Simulation summary

- intermetallic Pd9InAl2 (P4/mmm): r2SCAN meta-GGA C11 201 GPa, C12 160 GPa, C13 160 GPa, C33 201 GPa, C44 80.2 GPa, C66 80.9 GPa
- SrTaO2N (Pmn21): r2SCAN meta-GGA C44 57.0 GPa, C55 110 GPa, C66 107 GPa
- V32N3 (P2/m): r2SCAN meta-GGA C46 0.2 GPa
- Cs2US4 (cesium uranium sulfide) (I4/mmm): r2SCAN+rVV10 C11 94.1 GPa, C12 13.8 GPa, C13 11.8 GPa, C33 47.2 GPa, C44 2.1 GPa, C66 18.4 GPa